Computed values

* CaLaMg2 (Fm-3m): r²SCAN modulus of elasticity in shear 19.1 GPa, elastic modulus (E) 47.6 GPa, negative ratio of transverse to axial strain 0.24, density 3.00 g/cm3, B 30.9 GPa, universal anisotropy index A^U 2.0